Computed values

r²SCAN run on Al18 Mg3 V2 (110) surface (space group Fd-3m), outermost layer 1.5 Al (out of 5 Al), subsurface a half layer of MgV, 2 Al, 3.5 Al (out of 5 Al) and Mg2VAl4 finished: out-of-plane displacement of outer aluminum atoms (positive away from the slab centre) = -0.19 angstrom
r²SCAN run on Pr3NS3 (space group Pnma), (001) surface, ending in S over S, Pr, Pr, Pr, NS, NS, Pr, Pr, Pr, S, S, S, S and 2 Pr finished: out-of-plane displacement of outer sulfur atoms (positive away from the slab centre) = -0.13 angstrom
r²SCAN run on O6 Sn1 Sr4 (11-20) surface (space group R-3c), outermost layer 2 Sr, subsurface 2 O finished: out-of-plane displacement of outer strontium atoms (positive away from the slab centre) = -0.24 angstrom
r2SCAN+rVV10 run on Tl3NbSe4 (space group I-43m), (100) surface, ending in 2 Se over Tl3Nb finished: out-of-plane displacement of outer selenium atoms (positive away from the slab centre) = -0.06 angstrom
r²SCAN run on Mo1 Ni1 P8 (10-10) surface (space group P-31c), outermost layer MoP4, subsurface 2 P finished: out-of-plane displacement of outer phosphorus atoms (positive away from the slab centre) = -0.10 angstrom, out-of-plane displacement of outer molybdenum atoms (positive away from the slab centre) = -0.26 angstrom
r²SCAN run on ZrPtGa (space group P-62c), (10-10) surface, ending in Zr over Zr and 2 Pt finished: out-of-plane displacement of outer zirconium atoms (positive away from the slab centre) = -0.29 angstrom
r²SCAN run on Be8 Na6 O11 (10-1) surface (space group P-1), outermost layer Na, subsurface Na and O finished: out-of-plane displacement of outer sodium atoms (positive away from the slab centre) = -0.35 angstrom
r²SCAN run on Fe5B3 (space group I4/mcm), (101) surface, ending in half a plane of B over Fe, B and Fe finished: out-of-plane displacement of outer boron atoms (positive away from the slab centre) = -0.38 angstrom
r²SCAN run on MgCdO2 (space group R-3m), (10-17) surface, ending in half a plane of Cd over O finished: out-of-plane displacement of outer cadmium atoms (positive away from the slab centre) = -0.06 angstrom
r2SCAN+rVV10 run on Ag1 Ga1 Se1 Te1 (010) surface (space group Cc), outermost layer AgTe, subsurface GaSe finished: out-of-plane displacement of outer tellurium atoms (positive away from the slab centre) = 0.52 angstrom, out-of-plane displacement of outer silver atoms (positive away from the slab centre) = -0.68 angstrom
r²SCAN run on Mg6 S5 Se1 (111) surface (space group C2/m), outermost layer Mg2S2, subsurface Mg2SeS finished: out-of-plane displacement of outer magnesium atoms (positive away from the slab centre) = -0.23 angstrom, out-of-plane displacement of outer sulfur atoms (positive away from the slab centre) = 0.04 angstrom
r2SCAN+rVV10 run on Eu1 In2 P2 (0001) surface (space group P6_3/mmc), outermost layer In, subsurface P finished: out-of-plane displacement of outer indium atoms (positive away from the slab centre) = 0.08 angstrom
r2SCAN+rVV10 run on Ba5 La1 S6 (010) surface (space group C2/m), outermost layer 2 Ba, subsurface 2 S finished: out-of-plane displacement of outer barium atoms (positive away from the slab centre) = -0.11 angstrom
r²SCAN run on B1 F4 In1 (100) surface (space group Pnma), outermost layer F (out of BF), subsurface B (out of BF) and 2 F finished: out-of-plane displacement of outer fluorine atoms (positive away from the slab centre) = -0.49 angstrom
r²SCAN run on Cu3 Ti2 (001) surface (space group P4/nmm), outermost layer Cu, subsurface Ti, Cu, Cu and Ti finished: out-of-plane displacement of outer copper atoms (positive away from the slab centre) = 0.03 angstrom
r²SCAN run on Sc2 Te1 (001) surface (space group Pnma), outermost layer Te (out of ScTe), subsurface Sc (out of ScTe), Sc, Sc, Sc, Te, Sc, Te, 2 Sc, Te, Sc, Te, Sc, Sc, Sc, ScTe, ScTe and Sc finished: out-of-plane displacement of outer tellurium atoms (positive away from the slab centre) = 0.06 angstrom
r²SCAN run on monoclinic SiP2O7 (001) surface, outermost layer O, subsurface P finished: out-of-plane displacement of outer oxygen atoms (positive away from the slab centre) = 0.80 angstrom
r²SCAN run on Ba2 F2 Mn2 O1 Se2 (103) surface (space group I4/mmm), outermost layer a half layer of MnO, subsurface Se finished: out-of-plane displacement of outer manganese atoms (positive away from the slab centre) = -0.37 angstrom, out-of-plane displacement of outer oxygen atoms (positive away from the slab centre) = -0.39 angstrom
r²SCAN run on Ba2PdPtIn4 (space group Amm2), (100) surface, ending in half a plane of BaPd over In finished: out-of-plane displacement of outer barium atoms (positive away from the slab centre) = -0.06 angstrom, out-of-plane displacement of outer palladium atoms (positive away from the slab centre) = -0.48 angstrom
r²SCAN run on Ir1 Ni1 (100) surface (space group C2/m), outermost layer Ir1 Ni1, subsurface Ir1 Ni1 finished: out-of-plane displacement of outer nickel atoms (positive away from the slab centre) = 0.01 angstrom, out-of-plane displacement of outer iridium atoms (positive away from the slab centre) = -0.04 angstrom
r2SCAN+rVV10 run on Mg2CdSeS2 (space group Cmc21), (310) surface, ending in MgCdSeS over MgS finished: out-of-plane displacement of outer selenium atoms (positive away from the slab centre) = 0.23 angstrom, out-of-plane displacement of outer cadmium atoms (positive away from the slab centre) = -0.55 angstrom, out-of-plane displacement of outer sulfur atoms (positive away from the slab centre) = 0.10 angstrom, out-of-plane displacement of outer magnesium atoms (positive away from the slab centre) = -0.49 angstrom
r²SCAN run on Heusler Ru2MnGe (111) surface, outermost layer a half layer of Ge, subsurface Ru finished: out-of-plane displacement of outer germanium atoms (positive away from the slab centre) = -0.18 angstrom
r²SCAN run on Fe7 Zn1 (101) surface (space group I4/mmm), outermost layer a half layer of Zn, subsurface Fe finished: out-of-plane displacement of outer zinc atoms (positive away from the slab centre) = -0.11 angstrom
r²SCAN run on Ru3 V2 Zn1 (100) surface (space group P4/mmm), outermost layer a half layer of V2Zn, subsurface 3 Ru finished: out-of-plane displacement of outer vanadium atoms (positive away from the slab centre) = -0.12 angstrom, out-of-plane displacement of outer zinc atoms (positive away from the slab centre) = -0.12 angstrom
r²SCAN run on ordered Ba0.5Ca0.5O (102) surface (space group Pnma), outermost layer Ba, subsurface O, Ba and O finished: out-of-plane displacement of outer barium atoms (positive away from the slab centre) = -0.12 angstrom
r²SCAN run on As2 Fe2 Sr1 (101) surface (space group I4/mmm), outermost layer As, subsurface Fe finished: out-of-plane displacement of outer arsenic atoms (positive away from the slab centre) = 0.04 angstrom
r²SCAN run on B4 Rh5 Sr2 (111) surface (space group Fmmm), outermost layer a half layer of Rh, subsurface Sr finished: out-of-plane displacement of outer rhodium atoms (positive away from the slab centre) = -0.12 angstrom
r²SCAN run on Co3 Fe2 Ge1 (0001) surface (space group P-3m1), outermost layer a half layer of Ge, subsurface Co finished: out-of-plane displacement of outer germanium atoms (positive away from the slab centre) = -0.14 angstrom
r²SCAN run on B7 W1 Y3 (100) surface (space group Cmcm), outermost layer B7 W1 Y3, subsurface B7 W1 Y3 finished: out-of-plane displacement of outer yttrium atoms (positive away from the slab centre) = 0.24 angstrom, out-of-plane displacement of outer tungsten atoms (positive away from the slab centre) = -0.14 angstrom
r²SCAN run on Ag1 La3 S7 Sn1 (11-20) surface (space group P6_3), outermost layer La, subsurface S finished: out-of-plane displacement of outer lanthanum atoms (positive away from the slab centre) = -0.38 angstrom
r²SCAN run on Cu2 Si2 Y1 (101) surface (space group I4/mmm), outermost layer a half layer of Y, subsurface Cu finished: out-of-plane displacement of outer yttrium atoms (positive away from the slab centre) = -0.28 angstrom
r2SCAN+U run on Mn1 O4 V2 (101) surface (space group I4_1/a), outermost layer a half layer of V, subsurface Mn finished: out-of-plane displacement of outer vanadium atoms (positive away from the slab centre) = -0.08 angstrom